Calculated properties

| crystal | space group | theory | average interband ε₂ between 800 and 2500 nm |
|---|---|---|---|
| ZnRh$_{2}$Y$_{2}$ | Immm, orthorhombic | DFT-r2SCAN | 29 |
| In$_{2}$AuPd$_{8}$ | C2/m, monoclinic | DFT-r2SCAN | 40 |
| Ba3Pd2Au3 | Cmcm | DFT-r2SCAN | 22 |
| Ga$_{4}$CuPdSc$_{2}$ | Amm2, orthorhombic | DFT-r2SCAN | 33 |